ordered Sn0.5Ge0.5Te (space group No. 6) | r²SCAN+rVV10 | mean Bader charge on tin atoms 0.67 e | mean Bader charge on germanium atoms 0.41 e | mean Bader charge on tellurium atoms -0.54 e